Simulation summary

With r²SCAN, we obtain for Rb₂PdH₄ (P4₂/mnm) an effective mass of electrons in the (001) plane of 1.7 mₑ and an effective electron mass in the c direction of 0.58 mₑ.
With r2SCAN+rVV10, we obtain for CsRbGeSe₂S (C2/m) a m_e* at 19° from the (100) plane normal of 0.99 mₑ, an effective mass of electrons along the crystallographic b axis of 1.5 mₑ and an effective electron mass at 19° to the c direction of 2.4 mₑ.